Simulation summary

cubic ScGaF6 in #225, electron carriers
functional: r²SCAN with spin–orbit coupling
remark: The electrons are so heavy that they may hop rather than move in bands, which the calculation assumes
300 K Seebeck coefficient when doped to 1e+18 carriers per cubic centimeter: -915 μV K⁻¹
300 K Seebeck coefficient when doped to 1e+19 carriers per cubic centimeter: -716 μV K⁻¹
300 K Seebeck coefficient when doped to 1e+20 carriers per cubic centimeter: -518 μV K⁻¹
300 K Seebeck coefficient when doped to 1e+21 carriers per cubic centimeter: -319 μV K⁻¹

trigonal GaSiS3 in #162, electron carriers
functional: r²SCAN with spin–orbit coupling
300 K Seebeck coefficient when doped to 1e+18 carriers per cubic centimeter: -548 μV K⁻¹
300 K Seebeck coefficient when doped to 1e+19 carriers per cubic centimeter: -351 μV K⁻¹
300 K Seebeck coefficient when doped to 1e+20 carriers per cubic centimeter: -164 μV K⁻¹
300 K Seebeck coefficient when doped to 1e+21 carriers per cubic centimeter: -46 μV K⁻¹

monoclinic Ba2Sb2O2Se3 in #12, holes
functional: HSE06 with spin–orbit coupling
300 K Seebeck coefficient when doped to 1e+18 carriers per cubic centimeter: 473 μV K⁻¹
300 K Seebeck coefficient when doped to 1e+19 carriers per cubic centimeter: 282 μV K⁻¹
300 K Seebeck coefficient when doped to 1e+20 carriers per cubic centimeter: 128 μV K⁻¹
300 K Seebeck coefficient when doped to 1e+21 carriers per cubic centimeter: 39 μV K⁻¹

Zn2SnO4 in Cmmm, electrons
functional: HSE06 with spin–orbit coupling
300 K Seebeck coefficient when doped to 1e+18 carriers per cubic centimeter: -310 μV K⁻¹
300 K Seebeck coefficient when doped to 1e+19 carriers per cubic centimeter: -134 μV K⁻¹
300 K Seebeck coefficient when doped to 1e+20 carriers per cubic centimeter: -35 μV K⁻¹

SnI2 in C2/m, electrons
functional: r²SCAN with spin–orbit coupling
300 K Seebeck coefficient when doped to 1e+18 carriers per cubic centimeter: -403 μV K⁻¹
300 K Seebeck coefficient when doped to 1e+19 carriers per cubic centimeter: -215 μV K⁻¹
300 K Seebeck coefficient when doped to 1e+20 carriers per cubic centimeter: -100 μV K⁻¹
300 K Seebeck coefficient when doped to 1e+21 carriers per cubic centimeter: -35 μV K⁻¹

beta-magnesium diphosphate, electron carriers
functional: HSE06 with spin–orbit coupling
300 K Seebeck coefficient when doped to 1e+18 carriers per cubic centimeter: -395 μV K⁻¹
300 K Seebeck coefficient when doped to 1e+19 carriers per cubic centimeter: -206 μV K⁻¹
300 K Seebeck coefficient when doped to 1e+20 carriers per cubic centimeter: -64 μV K⁻¹

HgAu2F8 in P4/mcc, electrons
functional: HSE06 with spin–orbit coupling
300 K Seebeck coefficient when doped to 1e+18 carriers per cubic centimeter: -519 μV K⁻¹
300 K Seebeck coefficient when doped to 1e+19 carriers per cubic centimeter: -322 μV K⁻¹
300 K Seebeck coefficient when doped to 1e+20 carriers per cubic centimeter: -141 μV K⁻¹

Cu2SnSe2S in Cmc21, holes
functional: r²SCAN with spin–orbit coupling
remark: The undoped crystal's own electrons and holes change the coefficient by 10 μV/K or more up to 10¹⁹ per cm³ at 300 K, up to 10²⁰ at 600 K and up to 10²⁰ at 900 K, and the second set's often at heavier doping and lower temperature too. Those values, of which some even have their sign reversed, hang on the gap, and on giving electrons and holes the same relaxation time. r2SCAN usually makes a gap too narrow. HSE06 gives these bands a gap of 0.43 eV
300 K Seebeck coefficient when doped to 1e+18 carriers per cubic centimeter: -67 μV K⁻¹
300 K Seebeck coefficient when doped to 1e+19 carriers per cubic centimeter: 79 μV K⁻¹
300 K Seebeck coefficient when doped to 1e+20 carriers per cubic centimeter: 171 μV K⁻¹
300 K Seebeck coefficient when doped to 1e+21 carriers per cubic centimeter: 77 μV K⁻¹